First-principles data

compound	symmetry	functional	bulk elastic modulus [GPa]
Ga2 Mn1 Pd1	P4/mmm, #123	DFT (r2SCAN)	118
Ag2 S5 Sb2	P$\bar{1}$, #2	DFT (r2SCAN)	28
chalcopyrite ZnGeSb$_2$	-	DFT (r2SCAN)	53
Ni1 Pd6 Se4	P2$_1$2$_1$2, #18	DFT (r2SCAN)	115
RhIr2Pd	R-3m	DFT (r2SCAN)	301
Ag3CrSe4	P-43m	r2SCAN+rVV10	22
C$_{10}$H$_6$AgNO$_2$	C2/c, #15	r2SCAN+rVV10	22
Mg1 Ni5 Ti4	P4/mmm, #123	DFT (r2SCAN)	139
Ca3 Ga3 Mg1	Cmcm, #63	DFT (r2SCAN)	41
La5 Ru2	C2/c, #15	DFT (r2SCAN)	40
Li2CdSiTe4	I-42m	r2SCAN+rVV10	31
Al1 Br7 Se1	Pc, #7	r2SCAN+rVV10	12
Ca6 Pd1 Sr2	Fm$\bar{3}$m, #225	DFT (r2SCAN)	18
Mg2GaPN4	Pmn21	r2SCAN+rVV10	173
O1 Sb2 Sr4	I4/mmm, #139	r2SCAN+rVV10	39
Co1 Cr10 Fe1	I4/mmm, #139	SevenNet-0 (machine-learned potential)	237